Computed values

| Compound | Symmetry | Functional | Result |
|---|---|---|---|
| trigonal thorium copper phosphide ThCu$_2$P$_2$ | P$\bar{3}$m1 | r²SCAN+rVV10 | density ρ 7.82 g/cm3; signed distance to the hull of all other phases (positive above) 37 meV/atom; atomisation energy per atom 5.21 eV per atom |
| orthorhombic Ba$_2$HOCl | Cmme | r²SCAN+rVV10 | density ρ 4.46 g/cm3; signed distance to the hull of all other phases (positive above) 41 meV/atom; atomisation energy per atom 4.43 eV per atom |
| PdP8 | C2/m | DFT-HSE06 | calculated VBM–CBM gap 0.45 eV |
| trigonal BaGaSiH | P3m1 | r²SCAN+D3 | enthalpy of formation -0.55 eV per atom |